Computed values

Calculations on GaGeSe (R-3m) with an estimate of the branch point (r²SCAN+rVV10) yield a height of the branch point above the valence-band top of -0.14 eV. Calculations on barium trisulfide (P$\bar{4}$2$_1$m, tetragonal) with an estimate of the branch point (r²SCAN) yield a height of the branch point above the valence-band top of 0.62 eV.